With r2SCAN+rVV10 with HSE06 band edges, we obtain for a MoTe2/antimonene heterobilayer an E_c(MoTe2) - E_c(antimonene) of -0.349 eV.